{"compound": "C15 LuFe2", "space_group": "Fd-3m", "method": "r²SCAN+rVV10", "energy required to separate the solid into free neutral atoms [eV/atom]": 4.88}
{"compound": "GdPd", "space_group": "Cmcm, #63", "method": "r²SCAN+rVV10", "energy required to separate the solid into free neutral atoms [eV/atom]": 5.21}
{"compound": "HgSO4", "space_group": "Pmn2_1, #31", "system": "on the r2SCAN structure", "method": "RPA", "energy required to separate the solid into free neutral atoms [eV/atom]": 3.28}
{"compound": "1T-PdTe2", "method": "r²SCAN+rVV10", "energy required to separate the solid into free neutral atoms [eV/atom]": 3.50}